First-principles data

At the DFT-r2SCAN level, cubic Ba4AgBi3O12 (Im-3m, cubic) shows a bulk modulus B of 116 GPa.

At the r2SCAN with HSE06 band edges level, SiO2 with a Ta metal gate (remark: a learned potential made the glass; doubtful) shows an EF − Ev at the interface of 5.205 eV.

According to DFT-r2SCAN, monoclinic FeTi5N6 (C2/m, monoclinic) has a Fe 3d orbital occupancy per atom of 6.3, a centroid of the occupied Fe 3d PDOS (EF = 0) of -3.76 eV, a Ti 3d orbital occupancy per atom of 2.4, a centroid of the occupied Ti 3d PDOS (EF = 0) of -4.14 eV, a N 2p orbital occupancy per atom of 4.2 and a centroid of the occupied N 2p PDOS (EF = 0) of -5.33 eV.

According to the study of a defect (r2SCAN, against HSE06's band edges), a Na_{Ca} center in orthorhombic CaAgSF (Pccm, orthorhombic) has a formation energy of the defect with the Fermi level at mid-gap, under growth conditions that favour it of -0.21 eV.

According to DFT-r2SCAN, tetragonal ScTi3Ir4 (P4/mmm, tetragonal) has a mean Bader effective charge QB of Sc of 1.60 e, a mean Bader effective charge QB of Ti of 1.56 e and a mean Bader effective charge QB of Ir of -1.57 e.

According to r2SCAN+rVV10, triclinic C4H12N6O3 (P-1, triclinic) has a nearest-neighbour bond length d(H–N) of 1.01 Å, a nearest-neighbour bond length d(C–H) of 1.09 Å, a nearest-neighbour bond length d(O–N) of 1.23 Å and a nearest-neighbour bond length d(C–N) of 1.33 Å.

According to DFT-PBEsol, hexagonal Au3Pd (P6_3/mmc, hexagonal) has a mean atomic volume of 16.4 Å³ per atom.

According to r2SCAN with spin–orbit coupling, trigonal NaSrInF6 (P-31c, trigonal) has an energy separation of the spin-split valence bands of 0.00 meV, a spin-splitting parameter α of the valence band of 0.00 eV Å, a conduction-electron spin splitting of 0.00 meV and a spin-splitting coefficient α for conduction electrons of 0.00 eV Å.